DFT results

HSE06 run on InRhTeO6 (space group P42nm) finished: net moment per formula unit = 0.00 μB
r²SCAN run on MgCoC4N4Se4 (space group I-4) (remark: another spin order may be lower) finished: net moment per formula unit = 3.00 μB
GGA-PBEsol run on MnFePt2 (space group I-4m2) (remark: not the ground state) finished: net moment per formula unit = 7.30 μB
r²SCAN run on Gd2Ni8PbGe (space group Immm) (remark: another spin order may be lower) finished: net moment per formula unit = 14.24 μB
r²SCAN run on CaZn2Ge2 (space group I4/mmm) finished: net moment per formula unit = 0.00 μB
r²SCAN run on Co2Ga3 (space group I4/mmm) (remark: the magnetic order is undecided) finished: net moment per formula unit = 1.42 μB
r²SCAN run on BaRh2Se4 (space group P21/m) finished: net moment per formula unit = 0.00 μB
LDA run on ErSH (space group P-6m2) (remark: other calculations of this phase find no net moment) finished: net moment per formula unit = 2.92 μB